With r²SCAN+rVV10 with HSE06 band edges, we obtain for Cr₃C(001) (Pnma) on top of HfSe₂(0001) (P3̄m1) (remark: this method failed a lab check: a barrier's change between two metals on one substrate) a Schottky barrier to the conduction band of 0.167 eV and a Schottky barrier to the valence band of 0.832 eV.